We ran HSE06 on Al2Ga3N3As2 (C2) (-1.5% biaxial strain in the (001) plane) and found that its distance from Ga to its farthest first-shell neighbor is 2.035 Å and its out-of-plane strain normal to (001) is 1.249 %.